Within r²SCAN, Ni2Ba3KSb2O12 (R3m) is found to have a volume of the unit cell (hexagonal axes) of 811.8 Å³, a number of atoms in the cell of 60 and a volume per atom of 13.53 Å³.

AlGaGd2O6 (R-3) was studied in GGA-PBE, where its volume of the unit cell (hexagonal axes) equals 331.6 Å³ and its number of atoms in the cell equals 30.

Within GGA-PBE, Sb2SSeTe (P2_1/m) is found to have a unit cell volume of 306.4 Å³ and a number of atoms in the cell of 10.

Within GGA-PBEsol, Al7MgSr2 (P-4m2) is found to have a unit cell volume of 224.3 Å³, a number of atoms in the cell of 10 and a volume per atom of 22.43 Å³.

LaB12Ge (P4/mmm) was studied in MACE-MPA-0 (machine-learned potential), where its cell volume V equals 143.9 Å³ and its number of formula units Z equals 1.

Within r2SCAN+U, LiFeO2 (Immm) is found to have a unit-cell volume (16 atoms) of 215.0 Å³.

Ni2PdCu (P4/mmm) was studied in r²SCAN, where its volume of the unit cell (Z = 1) equals 47.76 Å³.

Within HSE, PbTiZrO2 (Cmcm) (remark: doubtful: the cell isn't fully relaxed) is found to have a conventional cell volume (20 atoms) of 317.8 Å³.

CdSrO2 (R-3m) was studied in r2SCAN+rVV10, where its volume of the unit cell (hexagonal axes, 12 atoms) equals 176.0 Å³.

Within HSE06+D3, 2H-chromium disulfide is found to have a volume of the conventional unit cell (6 atoms) of 98.04 Å³ and a volume per atom of 16.34 Å³.

Within GGA-PBE, GeScInTe4 (Cccm) is found to have a unit cell volume of 852.3 Å³ and a number of atoms in the cell of 28.

Within r²SCAN, Sr3AsP2 (P-62m) is found to have a cell volume V of 352.6 Å³ and a number of atoms in the cell of 12.

Re2As3P5 (P1) was studied in PET-OMat-S (machine-learned potential), where its volume of the unit cell equals 176.1 Å³, its number of formula units Z equals 1 and its volume per atom equals 17.61 Å³.

Within r²SCAN, TaCrBa2O6 (R3m) is found to have a volume of the unit cell (hexagonal axes, Z = 6) of 830.4 Å³.

Within GGA-PBEsol, Ga2InSb2As (P3m1) is found to have a volume of the conventional unit cell (6 atoms) of 170.8 Å³.

Within r²SCAN, wurtzite boron phosphide (P6_3mc) is found to have a volume of the unit cell (4 atoms) of 46.55 Å³.

Within r²SCAN, BiNdRa2O6 (C2/m) is found to have a cell volume V (20 atoms) of 345.2 Å³.

Er-211 (Er211) was studied in PBE0, where its unit cell volume equals 479.5 Å³ and its number of formula units Z equals 4.

Within r²SCAN, Zn3Pb2MgTe6 (P3m1) is found to have a unit cell volume (12 atoms) of 416.2 Å³.

Within rev-vdW-DF2, Ga2SbI (P-6m2) is found to have a conventional cell volume (Z = 2) of 275.5 Å³.

Within HSE, CdCuAgSiS4 (I-4) is found to have a unit-cell volume of 333.6 Å³ and a number of formula units Z of 2.

Within r²SCAN, Zn4AgCa4 (I4/mmm) is found to have a unit cell volume (Z = 2) of 447.7 Å³.

Within GFN1-xTB (tight binding), zinc blende SiGe is found to have a volume of the conventional unit cell of 185.1 Å³ and a number of formula units Z of 4.

Within GGA-PBEsol, NiCs3O2 (P4_2/mnm) is found to have a unit cell volume of 317.0 Å³ and a number of formula units Z of 2.

Within r2SCAN+U, WCdCa2O6 (P-31c) is found to have a unit cell volume of 281.4 Å³ and a number of formula units Z of 2.

YI (P-6m2) was studied in r²SCAN, where its cell volume V (2 atoms) equals 58.72 Å³.

Within r²SCAN, Fe3CuBe2Si2 (P-4m2) is found to have a cell volume V of 80.40 Å³, a number of formula units Z of 1 and a volume per atom of 10.05 Å³.

MoWO6 (P4mm) was studied in LDA, where its cell volume V (8 atoms) equals 108.8 Å³ and its volume per atom equals 13.60 Å³.

Within GGA-PBEsol, Co2W2CSe (Pmn2_1) is found to have a conventional cell volume of 141.9 Å³ and a number of atoms in the cell of 12.

Within PET-OMAD-S (machine-learned potential), NbTa6C7 (Immm) is found to have a cell volume V (Z = 2) of 306.7 Å³ and a volume per atom of 10.95 Å³.

Within r2SCAN+U, Sc2NiO5 (P-1) is found to have a conventional cell volume of 1452 Å³ and a number of atoms in the cell of 128.

Ag3IrTi4 (P4/mmm) was studied in GGA-PBE, where its unit cell volume (8 atoms) equals 135.2 Å³ and its volume per atom equals 16.90 Å³.